Calculated properties

formula, space group, method, result
Sc2HfZr4Ti, P4/mmm, r²SCAN, product of resistivity and electron mean free path along the least favourable axis 22.1 ×10⁻¹⁶ Ω m²
CaRh2Zn2, #127, r²SCAN, product of resistivity and electron mean free path along the least favourable axis 20.8 ×10⁻¹⁶ Ω m²
Pd12Ga3Sb, #123, r²SCAN, product of resistivity and electron mean free path along the least favourable axis 22.3 ×10⁻¹⁶ Ω m²
Ti5Mn4In, #123, r²SCAN, product of resistivity and electron mean free path along the least favourable axis 38.7 ×10⁻¹⁶ Ω m²; degree of spin polarization of the current -19 %